Calculated properties

According to r2SCAN meta-GGA, CaY2Mg3 (P4/mmm) has a states at the Fermi level of 0.88 per eV per atom.
At the r²SCAN+rVV10 level, monoclinic La6PtSe3S2 (C2/m) shows a states at the Fermi level of 0.50 per eV per atom.
At the r²SCAN+rVV10 level, rhombohedral La3P2 (R-3m) shows a states at the Fermi level of 0.36 per eV per atom.
At the r2SCAN meta-GGA level, cubic ScRuIrSn (F-43m) shows a states at the Fermi level of 0.091 per eV per atom.